{"formula": "Ag5F", "sg": "Cm, no. 8", "xc": "DFT-r2SCAN", "mean Bader basin volume V_Bader of Ag [Å3]": 17.5, "mean Bader basin volume V_Bader of F [Å3]": 11.2}
{"formula": "SrMg9Al3", "sg": "C2/m, no. 12", "xc": "DFT-r2SCAN", "mean Bader basin volume V_Bader of Sr [Å3]": 22.0, "mean Bader basin volume V_Bader of Mg [Å3]": 12.3, "mean Bader basin volume V_Bader of Al [Å3]": 51.2}
{"formula": "Fe4Ni3Pt", "sg": "Pmma, no. 51", "xc": "DFT-r2SCAN", "mean Bader basin volume V_Bader of Fe [Å3]": 10.6, "mean Bader basin volume V_Bader of Ni [Å3]": 11.8, "mean Bader basin volume V_Bader of Pt [Å3]": 17.8}
{"formula": "V3Si2O8", "sg": "Pc, no. 7", "xc": "r²SCAN+U", "mean Bader basin volume V_Bader of V [Å3]": 8.3, "mean Bader basin volume V_Bader of Si [Å3]": 2.9, "mean Bader basin volume V_Bader of O [Å3]": 12.6}
{"formula": "Rb2CdPH", "sg": "P21/m, no. 11", "xc": "r²SCAN+rVV10", "mean Bader basin volume V_Bader of Rb [Å3]": 30.6, "mean Bader basin volume V_Bader of Cd [Å3]": 25.4, "mean Bader basin volume V_Bader of P [Å3]": 41.0, "mean Bader basin volume V_Bader of H [Å3]": 15.2}
{"formula": "CsPbSeF", "sg": "R-3m", "xc": "r²SCAN+rVV10", "mean Bader basin volume V_Bader of Cs [Å3]": 36.1, "mean Bader basin volume V_Bader of Pb [Å3]": 28.1, "mean Bader basin volume V_Bader of Se [Å3]": 38.7, "mean Bader basin volume V_Bader of F [Å3]": 17.3}
{"formula": "LaY2Se4", "sg": "Cmcm, no. 63", "xc": "r²SCAN+rVV10", "mean Bader basin volume V_Bader of La [Å3]": 22.7, "mean Bader basin volume V_Bader of Y [Å3]": 15.4, "mean Bader basin volume V_Bader of Se [Å3]": 33.6}
{"formula": "Hf2Ti4In3", "sg": "C2/m", "xc": "DFT-r2SCAN", "mean Bader basin volume V_Bader of Hf [Å3]": 19.5, "mean Bader basin volume V_Bader of Ti [Å3]": 15.4, "mean Bader basin volume V_Bader of In [Å3]": 25.9}
{"formula": "Ba6Ag2AuI3", "sg": "C2/m, no. 12", "xc": "r²SCAN+rVV10", "mean Bader basin volume V_Bader of Ba [Å3]": 32.4, "mean Bader basin volume V_Bader of Ag [Å3]": 47.0, "mean Bader basin volume V_Bader of Au [Å3]": 47.4, "mean Bader basin volume V_Bader of I [Å3]": 54.6}
{"formula": "SnBi2Se", "sg": "P21/m, no. 11", "xc": "r²SCAN+rVV10", "mean Bader basin volume V_Bader of Sn [Å3]": 26.5, "mean Bader basin volume V_Bader of Bi [Å3]": 32.6, "mean Bader basin volume V_Bader of Se [Å3]": 32.6}
{"formula": "C8H2I3NO4Pb", "sg": "P31", "xc": "r²SCAN+rVV10", "mean Bader basin volume V_Bader of Pb [Å3]": 23.7, "mean Bader basin volume V_Bader of C [Å3]": 8.6, "mean Bader basin volume V_Bader of O [Å3]": 16.3, "mean Bader basin volume V_Bader of N [Å3]": 14.8, "mean Bader basin volume V_Bader of H [Å3]": 3.0, "mean Bader basin volume V_Bader of I [Å3]": 41.8}
{"formula": "Rb3V5O14", "sg": "P31m, no. 157", "xc": "DFT-r2SCAN", "mean Bader basin volume V_Bader of Rb [Å3]": 25.5, "mean Bader basin volume V_Bader of V [Å3]": 7.4, "mean Bader basin volume V_Bader of O [Å3]": 16.6}
{"formula": "ordered K0.75Na0.25Si", "sg": "P21/c, no. 14", "xc": "DFT-r2SCAN", "mean Bader basin volume V_Bader of K [Å3]": 24.4, "mean Bader basin volume V_Bader of Na [Å3]": 11.6, "mean Bader basin volume V_Bader of Si [Å3]": 38.8}
{"formula": "Y4NiAl", "sg": "F-43m, no. 216", "xc": "DFT-r2SCAN", "mean Bader basin volume V_Bader of Y [Å3]": 21.0, "mean Bader basin volume V_Bader of Ni [Å3]": 30.9, "mean Bader basin volume V_Bader of Al [Å3]": 33.1}
{"formula": "LaB2C2", "sg": "I4/mcm", "xc": "DFT-r2SCAN", "mean Bader basin volume V_Bader of La [Å3]": 19.9, "mean Bader basin volume V_Bader of B [Å3]": 3.8, "mean Bader basin volume V_Bader of C [Å3]": 15.3}
{"formula": "LaAgIn", "sg": "P-62m, no. 189", "xc": "DFT-r2SCAN", "mean Bader basin volume V_Bader of La [Å3]": 24.4, "mean Bader basin volume V_Bader of Ag [Å3]": 26.0, "mean Bader basin volume V_Bader of In [Å3]": 27.3}
{"formula": "Sc2Zr4Al3N3", "sg": "C2/c, no. 15", "xc": "DFT-r2SCAN", "mean Bader basin volume V_Bader of Sc [Å3]": 10.7, "mean Bader basin volume V_Bader of Zr [Å3]": 14.8, "mean Bader basin volume V_Bader of Al [Å3]": 25.7, "mean Bader basin volume V_Bader of N [Å3]": 12.9}
{"formula": "Mo3OsBe8", "sg": "P3m1, no. 156", "xc": "DFT-r2SCAN", "mean Bader basin volume V_Bader of Mo [Å3]": 16.9, "mean Bader basin volume V_Bader of Os [Å3]": 26.7, "mean Bader basin volume V_Bader of Be [Å3]": 4.5}
{"formula": "HfRh6Ge4", "sg": "P-6m2, no. 187", "xc": "DFT-r2SCAN", "mean Bader basin volume V_Bader of Hf [Å3]": 14.7, "mean Bader basin volume V_Bader of Rh [Å3]": 16.5, "mean Bader basin volume V_Bader of Ge [Å3]": 12.9}
{"formula": "Cd2GeCl6", "sg": "P-31m", "xc": "r²SCAN+rVV10", "mean Bader basin volume V_Bader of Cd [Å3]": 15.8, "mean Bader basin volume V_Bader of Ge [Å3]": 16.4, "mean Bader basin volume V_Bader of Cl [Å3]": 29.3}
{"formula": "FeNiRh2", "sg": "I4/mmm", "xc": "DFT-r2SCAN", "mean Bader basin volume V_Bader of Fe [Å3]": 9.9, "mean Bader basin volume V_Bader of Ni [Å3]": 10.6, "mean Bader basin volume V_Bader of Rh [Å3]": 15.2}
{"formula": "Sb3As2", "sg": "R-3m, no. 166", "xc": "r²SCAN+rVV10", "mean Bader basin volume V_Bader of Sb [Å3]": 26.0, "mean Bader basin volume V_Bader of As [Å3]": 23.6}
{"formula": "CePdZn", "sg": "Pnma, no. 62", "xc": "DFT-r2SCAN", "mean Bader basin volume V_Bader of Ce [Å3]": 21.3, "mean Bader basin volume V_Bader of Pd [Å3]": 23.7, "mean Bader basin volume V_Bader of Zn [Å3]": 17.2}
{"formula": "SrPd2Al2", "sg": "P4/nmm, no. 129", "xc": "DFT-r2SCAN", "mean Bader basin volume V_Bader of Sr [Å3]": 18.3, "mean Bader basin volume V_Bader of Pd [Å3]": 30.1, "mean Bader basin volume V_Bader of Al [Å3]": 10.9}
{"formula": "ScNbO4", "sg": "C2/m, no. 12", "xc": "DFT-r2SCAN", "mean Bader basin volume V_Bader of Sc [Å3]": 8.6, "mean Bader basin volume V_Bader of Nb [Å3]": 9.5, "mean Bader basin volume V_Bader of O [Å3]": 15.6}
{"formula": "DyBiBr6", "sg": "C2", "xc": "r²SCAN+rVV10", "mean Bader basin volume V_Bader of Dy [Å3]": 15.9, "mean Bader basin volume V_Bader of Bi [Å3]": 21.7, "mean Bader basin volume V_Bader of Br [Å3]": 39.4}
{"formula": "Sr2Rh4SnBi3", "sg": "P-4m2, no. 115", "xc": "DFT-r2SCAN", "mean Bader basin volume V_Bader of Sr [Å3]": 19.5, "mean Bader basin volume V_Bader of Rh [Å3]": 23.5, "mean Bader basin volume V_Bader of Sn [Å3]": 23.0, "mean Bader basin volume V_Bader of Bi [Å3]": 26.5}
{"formula": "In2P2S6", "sg": "Pc, no. 7", "xc": "r²SCAN+rVV10", "mean Bader basin volume V_Bader of In [Å3]": 22.2, "mean Bader basin volume V_Bader of P [Å3]": 11.2, "mean Bader basin volume V_Bader of S [Å3]": 28.5}
{"formula": "Ti2WGa", "sg": "P4/mmm, no. 123", "xc": "DFT-r2SCAN", "mean Bader basin volume V_Bader of Ti [Å3]": 10.6, "mean Bader basin volume V_Bader of W [Å3]": 22.3, "mean Bader basin volume V_Bader of Ga [Å3]": 19.7}
{"formula": "AuGaSn2", "sg": "R3m, no. 160", "xc": "DFT-r2SCAN", "mean Bader basin volume V_Bader of Au [Å3]": 25.6, "mean Bader basin volume V_Bader of Ga [Å3]": 21.8, "mean Bader basin volume V_Bader of Sn [Å3]": 24.2}
{"formula": "YSc2Ni2", "sg": "P4/mbm, no. 127", "xc": "DFT-r2SCAN", "mean Bader basin volume V_Bader of Y [Å3]": 20.5, "mean Bader basin volume V_Bader of Sc [Å3]": 12.8, "mean Bader basin volume V_Bader of Ni [Å3]": 24.8}
{"formula": "CaLaCrTiO6", "sg": "Pc, no. 7", "xc": "r²SCAN+U", "mean Bader basin volume V_Bader of Ca [Å3]": 11.6, "mean Bader basin volume V_Bader of La [Å3]": 17.0, "mean Bader basin volume V_Bader of Cr [Å3]": 7.4, "mean Bader basin volume V_Bader of Ti [Å3]": 6.6, "mean Bader basin volume V_Bader of O [Å3]": 12.1}